1. rhombohedral strontium hafnium lead oxide Sr₂HfPbO₆ [#146]: HLE17 (remark: doubtful) hole mass (harmonic mean over directions) 2.407 m_e
2. Cu₂ZnSiS₄(010)/KCl(100) interface, lattice match 2: r2SCAN+rVV10 with HSE06 band edges valence offset (film less substrate) 2.20 eV, conduction offset (film less substrate) -1.69 eV